r2SCAN+rVV10 gives tetragonal Zn2HgMg2Se5 (I-4m2) a modulus of rigidity of 19.6 GPa, a Young's modulus E of 52.7 GPa, a Poisson's ratio of 0.35, a theoretical density of 5.13 g/cc, a modulus of hydrostatic compression of 57.4 GPa and an A^U of 1.0.
DFT-r2SCAN gives a-Al2O3 with a crystalline RuTa overlayer, with 2 interfacial O atoms per nm² (remark: a learned potential made the glass; this method failed its lab check) an effective work function of 4.437 eV.
DFT-r2SCAN gives In2Al5As4Bi3 (R3m) (+1.6% uniaxial strain along [1-100]) a frequency of the lowest Γ-point optical mode (negative values denote imaginary frequencies) of 18.34 cm-1.
DFT-r2SCAN gives a monoclinic Ru2Y2Si2C(001) slab (C2/m) (terminated by Si over Ru) an outward relaxation of surface Si atoms relative to the slab center of 0.01 Å.
r2SCAN+rVV10 predicts that triclinic C7H12O10PbS (P-1) has an elastic constant C45 of -7.5 GPa, an elastic constant C46 of -1.3 GPa and an elastic constant C56 of 2.2 GPa.
r2SCAN+rVV10 shifted to the HSE06 gap gives monoclinic PaLa2Rb2S6 (C2/m) a refractive index along c* at a wavelength of 589 nm of 2.06, a refractive index for 589 nm light polarised parallel to the a-axis of 2.67 and a refractive index along the b axis at 589 nm of 2.66.
r2SCAN+rVV10 with HSE06 band edges predicts that PtSeTe on HfSSe (remark: unreliable, as it has next to no gap; this method failed a lab check: barrier for holes) has an E_v(HfSSe) - E_v(PtSeTe) of -1.243 eV.
DFT-HSE06 gives monoclinic InAg3Sr2 (Cm) a frequency of the lowest Γ-point optical mode (negative values denote imaginary frequencies) of 57.52 cm-1.
r2SCAN+rVV10 gives monoclinic IrMgCl6 (C2) an exfoliation energy of 13.4 meV/Å², an E_exf per atom of 54 meV per atom and an ionisation energy of the monolayer of 7.16 eV.
r2SCAN+U predicts that rhombohedral PuU3Cs2O12 (R-3m) has a net magnetic moment μ of 0.2 Bohr magnetons per atom.
DFT-HSE06 gives a C-on-B substitution complexed with interstitial H in cubic boron nitride (BN) (F-43m) a binding energy of the complex (positive if bound) for C_B (q = +1) + H_i (q = +1) → (C_B-H_i) (q = +2) of -0.66 eV, a binding energy of the complex (positive if bound) for C_B (q = +1) + H_i (q = 0) → (C_B-H_i) (q = +1) of 1.74 eV, a binding energy of the complex (positive if bound) for C_B (q = +1) + H_i (q = -1) → (C_B-H_i) (q = 0) of 3.11 eV and a binding energy of the complex (positive if bound) for C_B (q = -1) + H_i (q = -1) → (C_B-H_i) (q = -2) of 2.18 eV.
r2SCAN+rVV10 predicts that TiAl(101)/KAuO2(011) has a shortest film–substrate distance of 1.67 Å and an interface dipole barrier of -0.269 eV.
r2SCAN + spin-orbit coupling gives Zr2TiNi4Sb4 (I-42m) (remark: The undoped crystal's own electrons and holes change the coefficient by 10 μV/K or more up to 10¹⁸ per cm³ at 600 K and up to 10¹⁹ at 900 K, and the second set's often at heavier doping and lower temperature too. Those values, of which some even have their sign reversed, hang on the gap, and on giving electrons and holes the same relaxation time. HSE06 gives these bands a gap of 0.69 eV) a Seebeck tensor component S_aa at 300 K without doping of 682 μV/K, a Seebeck tensor component S_aa at 600 K without doping of 232 μV/K, a Seebeck tensor component S_aa at 900 K without doping of 53 μV/K, a Seebeck coefficient along c at zero doping and T = 300 K of -1230 μV/K, a Seebeck coefficient along c at zero doping and T = 600 K of -615 μV/K and a Seebeck coefficient along c at zero doping and T = 900 K of -366 μV/K.
DFT-r2SCAN gives Sc5Hf3N8 (R-3m) a percent expansion of the a axis for 1% volume expansion of 0.33 and a Δc/c_0 in percent at a ΔV/V_0 of 1% of 0.33.
DFT-r2SCAN gives tetragonal Hf3SiO8 (I-42m) (remark: signs depend on the cell's orientation) a Pockels tensor component r41 of -1.82 pm/V and a Pockels tensor component r63 of -1.28 pm/V.
r2SCAN+rVV10 predicts that monoclinic La6CSe5 (C2/m) has an ε″ (interband, 0.5 eV) of 30, an ε″ (interband, 0.75 eV) of 12, an ε″ (interband, 1 eV) of 4.4, an ε″ (interband, 1.25 eV) of 2.3, an ε″ (interband, 1.5 eV) of 1.4 and an ε″ (interband, 2 eV) of 3.0.